[DFT (r2SCAN)] hexagonal MnPd5 in #189 (remark: the magnetic order is undecided): largest site-resolved magnetic moment = 4.23 Bohr magnetons, volume magnetization μ0M = 0.73 T, magnitude of the spin polarization at the Fermi level = 50.5 %, FM stabilisation energy against the most favourable competing order = 6 meV per magnetic atom
[DFT (r2SCAN)] La2Al2Ge in Cmcm (remark: the magnetic order is undecided): largest site-resolved magnetic moment = 0.19 Bohr magnetons, volume magnetization μ0M = 0.05 T, magnitude of the spin polarization at the Fermi level = 16 %, FM stabilisation energy against the most favourable competing order = 2 meV per magnetic atom
[r2SCAN+U] orthorhombic Mn2InO5 in #55: largest site-resolved magnetic moment = 3.28 Bohr magnetons, volume magnetization μ0M = 0.00 T, FM stabilisation energy against the most favourable competing order = -15 meV per magnetic atom
[r2SCAN+D4] 2H-tantalum diselenide in #194 (remark: the magnetic order is undecided): largest site-resolved magnetic moment = 0.40 Bohr magnetons, volume magnetization μ0M = 0.14 T, magnitude of the spin polarization at the Fermi level = 37 %, FM stabilisation energy against the most favourable competing order = 2 meV per magnetic atom